Computed values

| Formula | Symmetry | Theory | Result |
|---|---|---|---|
| In6AsN5 | P31m | SevenNet-l3i5 (machine-learned potential) | unit cell volume (12 atoms) 214.1 Å³ |
| Sc2GaAlN4 | R3m | PET-OMat-S (machine-learned potential) | unit-cell volume (hexagonal axes) 247.7 Å³; number of formula units Z 3 |
| LiAgTeCl6 | P-31c, no. 163 | r2SCAN+rVV10 | cell volume (18 atoms) 427.7 Å³; volume per atom 23.76 Å³ |
| UFeGa | P-62m | r2SCAN | cell volume 154.8 Å³; number of atoms in the cell 9 |
| ZnGaAlSeS2Te | P1, no. 1 | HISS | cell volume (7 atoms) 168.5 Å³ |
| Sc6HfAl | P4/mmm, no. 123 | r2SCAN | unit cell volume (8 atoms) 185.0 Å³ |
| Ca16AlGe15O48 | P-1, no. 2 | r2SCANh | unit cell volume (80 atoms) 820.0 Å³ |
| FePdNi4 | F-43m, no. 216 | MACE-MPA-0 (machine-learned potential) | conventional cell volume (Z = 4) 296.6 Å³ |
| GeSi3 | P3m1 | Tersoff (force field) | volume of the conventional unit cell 82.56 Å³; number of formula units Z 1 |
| Mg3Zr | P4/mmm, no. 123 | PBEsol | unit cell volume (4 atoms) 87.11 Å³; volume per atom 21.78 Å³ |
| ordered Ba0.5Sr0.5Ag2 | Immm, no. 71 | PET-OMat-S (machine-learned potential) | volume of the conventional unit cell 349.5 Å³; number of atoms in the cell 12 |
| ordered Mo0.75W0.25Se2 | Cm, no. 8 | HSE06+D3 | cell volume 484.5 Å³; number of atoms in the cell 24 |
| Be2Zn2STe3 | Pmm2, no. 25 | PBEsol | unit-cell volume 181.6 Å³; number of formula units Z 1 |
| rutile SnO2 | - | CHGNet 0.3.0 (machine-learned potential) | volume of the unit cell 75.56 Å³; number of formula units Z 2; volume per atom 12.59 Å³ |
| TaNiTe2 | Pmna | r2SCAN+D3(BJ) | cell volume V (16 atoms) 359.2 Å³ |
| SnPbGe3Si3 | Pm, no. 6 | HSE06 | unit cell volume (8 atoms) 199.1 Å³; volume per atom 24.89 Å³ |
| V3Ni20B6 | Fm-3m, no. 225 | r2SCAN | cell volume 1112 Å³; number of atoms in the cell 116; volume per atom 9.590 Å³ |
| Ta4CoCu | P4/mcc, no. 124 | r2SCAN | cell volume V 187.9 Å³; number of formula units Z 2 |
| ordered Sn0.25Si0.75O2 | C2, no. 5 | rigid-ion Morse (force field) | unit cell volume (24 atoms) 354.5 Å³; volume per atom 14.77 Å³ |
| ordered MgHf0.5Ti0.5N2 | P2/m, no. 10 | PBEsol | volume of the conventional unit cell (8 atoms) 83.04 Å³ |
| wurtzite CuCl | P63mc, no. 186 | PBE+D3(BJ) | cell volume V 76.33 Å³; number of formula units Z 2 |
| MgTiZn | P4/nmm | r2SCAN | unit cell volume (6 atoms) 105.0 Å³ |
| BaSrInTaO6 | R3, no. 146 | r2SCAN | cell volume V (hexagonal axes, 30 atoms) 417.6 Å³ |
| Sc3Pd2Ru | P4/mmm, no. 123 | MACE-MPA-0 (machine-learned potential) | unit-cell volume (6 atoms) 105.3 Å³ |